Heusler DyPd2In / r²SCAN / modulus of rigidity: 35.0 GPa / modulus of elasticity: 95.5 GPa / ν: 0.36 / ρ: 10.7 g/cm³ / hydrostatic bulk modulus: 116 GPa / Ranganathan–Ostoja-Starzewski anisotropy index: 0.20
Cs2 F4 O2 W1 (space group No. 15) / r²SCAN / modulus of rigidity: 12 GPa / modulus of elasticity: 30 GPa
Cl6 Cs1 Ge1 Sc1 (space group No. 149) / r2SCAN+rVV10 / modulus of rigidity: 3.7 GPa / modulus of elasticity: 10.3 GPa / ν: 0.40 / ρ: 2.59 g/cm³ / hydrostatic bulk modulus: 16.7 GPa / Ranganathan–Ostoja-Starzewski anisotropy index: 10
B1 H6 P1 (space group No. 146) / r2SCAN+rVV10 / modulus of rigidity: 7 GPa / modulus of elasticity: 15 GPa
barium lanthanum telluride BaLa4Te5 (space group No. 12) / r2SCAN+rVV10 / modulus of rigidity: 25.3 GPa / modulus of elasticity: 65.6 GPa / ν: 0.30 / ρ: 6.28 g/cm³ / hydrostatic bulk modulus: 53.6 GPa / Ranganathan–Ostoja-Starzewski anisotropy index: 3.9
intermetallic LaMgAgZn (space group No. 216) / r²SCAN / modulus of rigidity: 20.5 GPa / modulus of elasticity: 55.0 GPa / ν: 0.34 / ρ: 6.12 g/cm³ / hydrostatic bulk modulus: 58.6 GPa / Ranganathan–Ostoja-Starzewski anisotropy index: 0.01
γ-Ni2SiO4 / r2SCAN+U / modulus of rigidity: 110 GPa / modulus of elasticity: 283 GPa [observed: shear modulus 106 GPa (spinel, single crystal, 298 K)]
titanium tantalum molybdenum carbide Ti2TaMoC4 (space group No. 10) / GGA-PBEsol / modulus of rigidity: 216 GPa / modulus of elasticity: 525 GPa